DFT results

triclinic KAg<sub>2</sub>HfCl<sub>8</sub> (#2); r²SCAN+rVV10; field gradient Vzz (Hf) -9.47 ×10²¹ V/m²; field gradient's asymmetry (Hf) 0.36; quadrupole coupling size (Hf) 772 MHz; highest NQR line (Hf) 163 MHz